| compound | space group | functional | remark | net magnetic moment [μB per formula unit] |
|---|---|---|---|---|
| Ir2Si | Fm-3m, no. 225 | LDA | - | 0.00 |
| Zn4SeS3 | R3m, no. 160 | r2SCAN | - | 0.00 |
| Sn2Ag2Ba | I4/mmm, no. 139 | r2SCAN+rVV10 | - | 0.00 |
| BiSnCs | Cmc2_1, no. 36 | r2SCAN | - | 0.00 |
| Rh4CoEuP2 | Immm, no. 71 | HSE06 | another spin order may be lower | 7.46 |
| WOI4 | I4/m, no. 87 | r2SCAN | - | 0.00 |
| Cu3Co | P-6m2, no. 187 | optB88-vdW | other calculations of this phase find no net moment | 1.46 |
| zinc-blende ZnS | F-43m | r2SCAN+rVV10 | - | 0.00 |
| Ti7Ni16SiO32 | P-43m, no. 215 | HSE06 | the magnetic order is undecided | 0.00 |
| Cu2SiSe3 | Cc, no. 9 | B3LYP | - | 0.00 |
| NbHfB4 | P6/mmm, no. 191 | r2SCAN | - | 0.00 |
| Pu3CaK4O12 | Im-3m, no. 229 | r2SCAN | - | 6.0 |
| PtCa | P6_3/mmc, no. 194 | r2SCAN | - | 0.00 |
| ZnNiZr4 | P4/mmm, no. 123 | r2SCAN | - | 0.00 |
| MgCuZnO3 | P3m1 | PBEsol | - | 0.42 |
| Ge3MoO6 | R-3 | r2SCAN+U | - | 0.00 |